Crystal; Functional; CBO (MgTe relative to Hg0.25Mg0.75Se0.0625Te0.9375) [eV]; VBO (Hg0.25Mg0.75Se0.0625Te0.9375 relative to MgTe) [eV]; Theoretical band gap of Hg0.25Mg0.75Se0.0625Te0.9375 [eV]; Theoretical band gap of MgTe [eV]
Hg0.25Mg0.75Se0.0625Te0.9375/MgTe on CdTe(001); HSE06 with spin–orbit coupling; 0.829; 0.341; 1.765; 2.935